First-principles data

r2SCAN run on SrAlSn2 in P21/m finished: unscreened free-electron (Drude) plasma energy = 4.34 eV, smallest principal value of unscreened ħω_p = 1.19 eV, lowest plasmon energy = 12.13 eV, solar energy absorption of an opaque layer = 45 %, VLT (10 nm film) = 18 %, hyperbolic spectral bandwidth Δ(ħω) = 0.92 eV